{"compound": "C4H8N10O8", "space_group": "P-1, #2", "system": "under an applied pressure of 2 GPa", "method": "r²SCAN+D3(BJ)", "remark": "doubtful", "hole effective mass (harmonic mean over directions) [m_e]": 4.175}
{"compound": "Co3TeO8", "space_group": "P6_3mc, #186", "method": "r²SCAN+U", "electric field gradient (EFG) V_zz at cobalt nuclei [×10²¹ V/m²]": 3.86, "η_Q(Co)": 0.91, "size of the Co NMR quadrupolar coupling C_Q [MHz]": 39.2, "maximum cobalt nuclear quadrupole resonance (NQR) frequency [MHz]": 7.65, "electric field gradient (EFG) V_zz at tellurium nuclei [×10²¹ V/m²]": -7.16, "η_Q(Te)": 0.00}
{"compound": "Ba4Y2Cu6O13 (barium yttrium copper oxide)", "space_group": "Fmmm, #69", "method": "r²SCAN+U", "average Bader volume of Ba [Å3]": 23.0, "average Bader volume of Y [Å3]": 11.9, "average Bader volume of Cu [Å3]": 11.9, "average Bader volume of O [Å3]": 12.8}
{"compound": "Al6SbAs5", "space_group": "Cm, #8", "method": "optB86b-vdW", "remark": "doubtful: the gap is so narrow that the bands may be crossed or inverted", "calculated band-gap energy [eV]": 0.11}
{"compound": "Sr4RuO6 (strontium ruthenium oxide)", "space_group": "R-3c, #167", "system": "neutral Sr vacancy, 6a position, fractional coordinates 0, 0, 0.25, strontium-rich environment", "method": "r2SCAN", "defect formation enthalpy ΔH_f [eV]": 3.94}
{"compound": "Ti-Ta-Mo compound TiTa3Mo", "space_group": "Cm, #8", "method": "r2SCAN", "DOS at the Fermi level [per eV per atom]": 1.02}
{"compound": "RbKNaAs (rubidium potassium sodium arsenide)", "space_group": "P-3m1, #164", "method": "r²SCAN+rVV10", "occupation n_4p per As atom": 4.8, "As 4p-band center vs. VBM (occupied states) [eV]": -0.48}
{"compound": "Na2LiBr3 (sodium lithium bromide)", "space_group": "C2/m, #12", "method": "r²SCAN+rVV10", "energy above the hull (EAH) [meV per atom]": 11, "cohesive energy E_c [eV/atom]": 3.16, "theoretical density [g/cm3]": 3.40}
{"compound": "Ca2MoF8", "space_group": "C2/m", "method": "r²SCAN+U", "energy above the hull (EAH) [meV per atom]": 71, "theoretical density [g/cm3]": 3.39}
{"compound": "Ti2WO6 (titanium tungsten oxide)", "space_group": "Pmn2_1, #31", "method": "r²SCAN+U", "volume [Å3/atom]": 13.0}
{"compound": "AcInPuO6 (actinium indium plutonium oxide)", "space_group": "P-31c, #163", "method": "r2SCAN", "volume [Å3/atom]": 16.1}
{"compound": "Hf7N (hafnium nitride)", "space_group": "P6_3/mmc, #194", "method": "r2SCAN", "volume [Å3/atom]": 19.8}